* U-Pt-In compound UPt2In [Fm-3m]: DFT-PBEsol (remark: not the ground state) magnetic moment 1.65 μB/formula unit
* manganese mercury oxide (Mn2Hg15O3) [C2/m]: DFT-r2SCAN magnetic moment per formula unit 0.00 μB
* Ta3N5 [Cmcm]: DFT-PBE total spin moment 0.00 μB/formula unit
* SrP2N4 [P6322]: DFT-PBE magnetic moment 0.00 μB per formula unit
* copper manganese gallium telluride (Cu2MnGaTe4) [I-4]: DFT-r2SCAN (remark: another spin order may be lower) magnetic moment 4.00 μB per formula unit
* Cs4VP2F2 [I4/mmm]: DFT-r2SCAN (remark: the magnetic order is undecided) total spin moment 1.00 μB per formula unit
* Gd-In compound Gd5In [P4/mmm]: DFT-PBEsol (remark: another spin order may be lower) total magnetic moment 37.02 μB per formula unit
* Nb5Si3P [P6_3/mcm]: DFT-r2SCAN total spin moment 0.00 μB/formula unit